- Sr3Ti2VO9 in C2/m: GW (G0W0 from r²SCAN) renormalisation factor Z at the valence-band maximum 0.68, Z factor at the conduction band edge 0.70
- antifluorite K2S(111) grown on cubic BeSe(110): r²SCAN+rVV10 W_sep 0.157 J/m2, closest atomic contact across the interface 3.27 Å, interfacial dipole energy -0.518 eV
- Pd3V2S8 in P-3m1, temperature: 300 K: r²SCAN+rVV10 heat-carrier mean free path (median) 45 nm, median v_g of heat-carrying phonons 1.6 km/s, κ-weighted median phonon relaxation time 24 ps
- Y3BiO7 in Cmcm: r2SCAN electron effective mass m_e* along the a direction 0.69 mₑ, electron effective mass m_e* along the b direction 0.71 mₑ, electron mass parallel to the c-axis 0.80 mₑ
- SrCa2N2 in P-3m1: HSE06 theoretical E_g (direct) 2.93 eV, theoretical SOC-corrected band gap 2.61 eV
- BaScAsH2 in Cmcm: r2SCAN main component V_zz of the EFG tensor at H 0.32 ×10²¹ V/m², H quadrupolar asymmetry parameter η_Q 0.05, absolute value of eQV_zz/h at the hydrogen nucleus 0.022 MHz, maximum hydrogen nuclear quadrupole resonance (NQR) frequency 0.017 MHz
- beta-tellurium dioxide, Cu interstitial: r²SCAN+rVV10 with HSE06 band edges (remark: further charges may be stable) ε(+2/+1) − E_v 1.33 eV, E_c − ε(+2/+1) 1.97 eV, ε(+1/-1) − E_v 2.76 eV, E_c − ε(+1/-1) 0.54 eV
- ordered Hg0.5Zn0.5Te in Cm, electron carriers: r²SCAN + SOC (remark: The undoped crystal's own electrons and holes change the coefficient by 10 μV/K or more up to 10¹⁸ per cm³ at 900 K, and the second set's often at heavier doping and lower temperature too. Those values hang on the gap, and on giving electrons and holes the same relaxation time. r2SCAN usually makes a gap too narrow. HSE06 gives these bands a gap of 0.72 eV) highest power factor normalised by the relaxation time at 900 K with a Seebeck coefficient of magnitude no less than 100 microvolts per K 4.2 ×10¹⁰ W/(m K² s)
- W2RhCuAl8 in P312: MACE-MPA-0 (machine-learned potential) lowest ω_opt(Γ) (< 0 if imaginary) 81.90 cm⁻¹
- Rb2TlGa3F12 in R-3m: r2SCAN minimum gallium–fluorine bond distance d_min 1.82 Å, minimum thallium–fluorine bond distance d_min 2.75 Å, minimum rubidium–fluorine bond distance d_min 2.78 Å
- zinc blende cadmium sulfide, (2 1 1) facet: r²SCAN+rVV10 E_surf 0.75 J/m2
- Ti3Rh3Ge2Si in P-62m: r2SCAN Fermi-level density of states 1.00 per eV per atom
- VFe3As4 in Pm: r²SCAN + SOC magnetization due to electron spin 0.30 T
- BaAgSi6 in P4/mmm, on the lattice of BaAgGa6: HSE06 (remark: doubtful) N(E) within ~0.2 eV of E_F 0.323 states/eV per atom
- Mg2Au3Al in Cmmm: r2SCAN elastic tensor component C11 174 GPa, elastic tensor component C12 55.8 GPa, elastic tensor component C13 93.8 GPa, elastic tensor component C22 146 GPa, elastic tensor component C23 95.4 GPa, elastic tensor component C33 120 GPa
- Mg3IrZn8 in R3m: r2SCAN unscreened Drude plasma energy 3.65 eV, lowest principal unscreened plasma frequency 3.60 eV, lowest plasmon energy 13.74 eV, Q_LSP (−ε′/ε″) at 633 nm 0.05, solar absorptivity of the opaque material 37 %, T_vis of a 10 nm film 12 %
- LaCuIn in P-62m: r2SCAN Fermi-level density of states 0.55 per eV per atom
- calcium magnesium nitride in P-3m1: r2SCAN highest LO frequency of the IR-active modes 657 cm⁻¹
- Sr2Bi2O5 in P21/m, Bi on Sr's site, site 2e at 0.11 0.25 0.15, in the growth that favours it most: r²SCAN with HSE06 band edges (remark: further charges may be stable) defect formation energy of the +3 charge state for E_F at the valence band edge -1.23 eV, defect formation energy of the +2 charge state for E_F at the valence band edge -1.46 eV, defect formation energy of the +1 charge state for E_F at the valence band edge -1.48 eV
- WGa12 in Im-3: PET-OMat-S (machine-learned potential) Voigt–Reuss–Hill shear modulus 24.38 GPa, Young's modulus E in the Hill approximation 63.12 GPa, c11 77.40 GPa, c12 37.97 GPa, c44 28.11 GPa, polycrystalline Poisson's ratio ν (Hill average) 0.294
- RbMoH2Cl8 in P-1: HSE06 theoretical VBM–CBM gap 1.37 eV
- K4Be3O5 in C2/c: r2SCAN distance to the convex hull 0.0 meV per atom, energy of cohesion 4.62 eV atom⁻¹, density ρ 2.49 g cm⁻³
- Zr2V3Ru in P63/mmc, (10-11) surface, ending in half a plane of Ru over ZrV: r2SCAN magnetic moment within the atomic spheres of the uppermost V atoms 2.16 μB
- UCr5P3 in P2_1/m: r2SCAN total DOS at the Fermi energy calculated with SOC 0.54 per eV per atom